Calculated properties

Task: estimate the DFT (r2SCAN) result for Pt$_{2}$GaSi$_{2}$ (P6$_{3}$/mmc, hexagonal).
Answer: unit cell volume 162.8 Å³ and number of formula units Z 2

Task: estimate the DFT (r2SCAN) result for V$_{3}$CrCo$_{12}$ (P4/mmm, tetragonal).
Answer: unit cell volume 173.9 Å³ and number of atoms in the cell 16

Task: estimate the SevenNet-l3i5 (machine-learned potential) result for CaAg$_{2}$Ge$_{2}$ (Fmmm, orthorhombic).
Answer: unit cell volume 419.8 Å³ and number of formula units Z 4

Task: estimate the DFT (r2SCAN) result for CsKZrF6 (F-43m).
Answer: unit cell volume (Z = 4) 792.0 Å³ and volume per atom 22.00 Å³

Task: estimate the vdW-DF-cx result for NaCl-type MgSe.
Answer: unit cell volume 167.6 Å³, number of formula units Z 4 and volume per atom 20.95 Å³

Q: What does vdW-DF-cx give for Nb$_{3}$Zn (Pmm2, orthorhombic)?
A: The unit cell volume is 67.60 Å³ and the number of formula units Z is 1.

Task: estimate the hybrid DFT (HSE06) result for L12 AuCu$_{3}$ (Pm$\bar{3}$m, cubic).
Answer: unit cell volume 53.64 Å³ and number of atoms in the cell 4

Q: What does DFT (PBE) give for TaVN$_{2}$ (Imm2, orthorhombic)?
A: The unit cell volume (Z = 4) is 158.2 Å³ and the volume per atom is 9.886 Å³.